Computed values

Compound & Space group & Theory & Cell volume [Å³] & Number of formula units Z \\
\hline
beta-MgH$_2$ & Pa$\bar{3}$ & DFT-r2SCAN & 109.7 & 4 \\